{"formula": "fluorite-type LuH2", "sg": "#225", "xc": "DFT-r2SCAN", "Drude plasma energy ħΩ_p [eV]": 5.27, "square root of the mean-square Fermi velocity [×10⁵ m/s]": 7.80, "ρ·λ [×10⁻¹⁶ Ω m²]": 13.9}